First-principles data

In₃Ga₂Sb₅ (indium gallium antimonide) (C2)
functional: SevenNet-0+D3(BJ) (machine-learned potential)
unit cell volume: 648.9 Å³
number of formula units Z: 2

TiWIrAl₃ intermetallic (Amm2)
functional: PBEsol
unit cell volume: 176.4 Å³
number of atoms in the cell: 12
volume per atom: 14.70 Å³